First-principles data

Crystal; Space group; Functional; Result
V-phase AlSc2Si2; -; DFT-PBEsol; unit cell volume (10 atoms) 170.2 Å³
In2SeS; Pmn21; DFT-PBEsol; "volume of the conventional unit cell 195.2 Å³; number of formula units Z 2"
Zn5MgS4Te2; R3; DFT-PBEsol; "unit cell volume (hexagonal axes) 812.4 Å³; number of atoms in the cell 36"
Ga2Ni4LuLa; P-6m2; mBEEF; cell volume V (Z = 1) 132.9 Å³
scheelite strontium tungstate; -; r²SCAN+rVV10; volume of the unit cell (24 atoms) 345.6 Å³
PbSn7Rh4; P-43m; DFT-HSE06; unit cell volume (12 atoms) 257.0 Å³
Sb4AlGaN3P3; P3m1; DFT (LDA); "unit cell volume (24 atoms) 497.1 Å³; volume per atom 20.71 Å³"
stannous oxalate (SnC2O4); C2/c; rev-vdW-DF2; unit cell volume (28 atoms) 378.3 Å³
H2O; P42nm; PBE+D3(BJ); "unit cell volume 37.92 Å³; number of formula units Z 2"
Ru3CoSi4; Pm; DFT-PBE; "conventional cell volume 105.8 Å³; number of atoms in the cell 8; volume per atom 13.22 Å³"
HfY3O; Pm-3m; DFT-PBEsol; "unit cell volume 107.4 Å³; number of formula units Z 1; volume per atom 21.49 Å³"
KCdZn2(BO3)2F; P-31c; DFT-r2SCAN; unit-cell volume (26 atoms) 330.2 Å³
ZrHfSi2; P4/mmm; DFT-PBE; "cell volume V 77.76 Å³; number of formula units Z 1"
Li2NbSbO6; R3; MACE-MPA-0 (machine-learned potential); cell volume V (hexagonal axes, Z = 3) 354.2 Å³
cobalt monogermanide (CoGe); P6/mmm; r²SCAN-L; "unit-cell volume 81.98 Å³; number of atoms in the cell 6; volume per atom 13.66 Å³"
ordered Zr2PSe1.5S0.5; Pm; r²SCAN+D3(BJ); "volume of the unit cell (10 atoms) 219.2 Å³; volume per atom 21.92 Å³"